Calculated properties

With r²SCAN, we obtain for Fe$_2$Ni$_3$Rh$_3$ in Pmmm an energy above the convex hull of 20 meV per atom, a cohesive energy E$_c$ of 5.06 eV atom⁻¹, a DOS(E$_F$) of 0.65 per eV per atom, an unenhanced Sommerfeld coefficient γ of 12.16 mJ/(mol K²) and a mass density of 10.03 g/cm^3.

Calculations on Ca$_3$Ag$_2$Sn$_3$ in Cmcm with r²SCAN yield an energy above the convex hull of 29 meV per atom, a cohesive energy E$_c$ of 3.30 eV atom⁻¹, a DOS(E$_F$) of 0.38 per eV per atom, an unenhanced Sommerfeld coefficient γ of 7.12 mJ/(mol K²), a mass density of 5.49 g/cm^3 and a formation enthalpy with spin-orbit coupling of -0.585 eV atom⁻¹.

Calculations on Ca$_2$AuZn$_5$ in Cmcm with r²SCAN yield an energy above the convex hull of 28 meV per atom, a cohesive energy E$_c$ of 2.26 eV atom⁻¹, a DOS(E$_F$) of 0.43 per eV per atom, an unenhanced Sommerfeld coefficient γ of 8.08 mJ/(mol K²), a mass density of 6.39 g/cm^3 and a formation enthalpy with spin-orbit coupling of -0.396 eV atom⁻¹.

Calculations on YNi$_3$Si$_2$ in P6/mmm with r²SCAN yield an energy above the convex hull of 51 meV per atom, a cohesive energy E$_c$ of 5.29 eV atom⁻¹, a DOS(E$_F$) of 0.60 per eV per atom, an unenhanced Sommerfeld coefficient γ of 8.46 mJ/(mol K²) and a mass density of 6.48 g/cm^3.